Simulation summary

Task: estimate the r2SCAN meta-GGA result for Bi2 Na1 Rb1 S4 (#5).
Answer: cell volume V (16 atoms) 471.2 Å³

Q: What does PET-OMat-S (machine-learned potential) give for Bi4 Cd3 Mg1 Ti4 (#38)?
A: The unit cell volume (24 atoms) is 564.4 Å³.

Task: estimate the revPBE result for zinc-blende CdO.
Answer: unit cell volume 139.9 Å³ and number of atoms in the cell 8

Task: estimate the r²SCAN+rVV10 result for Al2BiSb (P-4m2).
Answer: unit-cell volume 243.8 Å³, number of atoms in the cell 8 and volume per atom 30.47 Å³